Computed values

CaBiVO5 [Pbca, No. 61], (011) slab, O-terminated, with CaV beneath, from the bulk band edges
functional: HSE06 hybrid DFT
surface electron affinity: 2.27 eV

K2InCl5·H2O [Pnma, No. 62], (210) slab, H-terminated, with KClO beneath, from the bulk band edges
functional: HSE06 hybrid DFT
surface electron affinity: 2.55 eV

TlGaTe2 [I4/mcm, No. 140], (110) slab, terminated by a half layer of Tl, with Te beneath, from the bulk band edges
functional: HSE06 hybrid DFT
surface electron affinity: 3.47 eV

GaVO3 [P63/mmc], (0001) surface, ending in half a plane of GaO over O, from the bulk band edges
functional: HSE06 hybrid DFT
surface electron affinity: 3.54 eV

Zn4B6O12S [I-43m, No. 217], (100) slab, terminated by a half layer of B, with 2 Zn beneath, from the bulk band edges
functional: HSE06 hybrid DFT
surface electron affinity: 2.31 eV

AgCuZnSiTe4 [I-4, No. 82], (101) slab, terminated by a half layer of Zn, with Te beneath, from the bulk band edges
functional: r2SCAN+rVV10
surface electron affinity: 4.51 eV

Ca3Ag2F8 [P2/m], (100) surface, 20.0 Å film
functional: OFR2
surface electron affinity: 3.47 eV

LiO3 [Imm2], (130) surface, ending in O over LiO, from the bulk band edges
functional: HSE06 hybrid DFT
surface electron affinity: 4.88 eV

cubic HfP2O7 [Pa-3, No. 205], (100) slab, O-terminated, with P beneath, from the bulk band edges
functional: HSE06 hybrid DFT
surface electron affinity: 3.67 eV

FeVO4·H2O [P-1, No. 2], (010) slab, terminated by H (out of OH), with O, H, O (out of OH) and Fe beneath, from the bulk band edges
functional: r2SCAN+U
surface electron affinity: 4.34 eV

Cu(OH)F [P2_1/c, No. 14], (11-1) slab, F-terminated, with Cu beneath, from the bulk band edges
functional: r2SCAN+rVV10
surface electron affinity: 5.21 eV

Ba4CaS5 [R-3m, No. 166], (10-17) slab, terminated by a half layer of S, with Ba, S, Ba, S and Ca beneath, from the bulk band edges
functional: r2SCAN+rVV10
surface electron affinity: 2.34 eV

Sr3MnSn2O9 [P-3m1, No. 164], (10-12) slab, terminated by a half layer of O, with Sr3MnSn2O3 beneath, from the bulk band edges
functional: r2SCAN+U
surface electron affinity: 5.20 eV

MgZnSn2As4 [I-4, No. 82], (001) slab, terminated by a half layer of As, with ZnSn beneath, from the bulk band edges
functional: HSE06 hybrid DFT
surface electron affinity: 4.42 eV

Gd2GeO5 [Pnma], (100) surface, ending in Ge over O, half a plane of O, half a plane of O and Gd, from the bulk band edges
functional: r2SCAN meta-GGA
surface electron affinity: 2.21 eV

La10S19 [P42/n], (001) surface, ending in 2 S over S, from the bulk band edges
functional: r2SCAN meta-GGA
surface electron affinity: 4.61 eV

C4H5LiO2 [C2/c, No. 15], (40-1) slab, terminated by H (out of H2C), with HC (out of H2C) and LiH2C2O beneath, from the bulk band edges
functional: HSE06 hybrid DFT
surface electron affinity: 1.87 eV

AgCuAl2Se4 [I-42m, No. 121], (100) slab, t_film = 14.0 Å
functional: DFT (PBEsol)
surface electron affinity: 5.07 eV

SrAg2NiF6 [P21/c], (001) surface, ending in F over 2 Ag, from the bulk band edges
functional: HSE06 hybrid DFT
surface electron affinity: 3.47 eV

Ba6Fe8S15 [I4/m, No. 87], (100) slab, terminated by a half layer of Ba, with 2 S beneath, from the bulk band edges
functional: r2SCAN meta-GGA
surface electron affinity: 3.86 eV

Ag2InGaO4 [P-3m1, No. 164], (01-11) slab, terminated by a half layer of Ga, with O beneath, from the bulk band edges
functional: r2SCAN meta-GGA
surface electron affinity: 4.35 eV

Ba3SrMo4O16 [P1], (001) surface, ending in Ba over O and O, from the bulk band edges
functional: r2SCAN meta-GGA
surface electron affinity: 1.39 eV

Zn4InGaO7 [P6_3/mmc, No. 194], (10-10) slab, Zn2GaO4-terminated, with Zn4In2O6 beneath, from the bulk band edges
functional: r2SCAN meta-GGA
surface electron affinity: 4.58 eV

KCdCl3 [Pnma], (100) surface, ending in Cl over K, from the bulk band edges
functional: r2SCAN+rVV10
surface electron affinity: 3.33 eV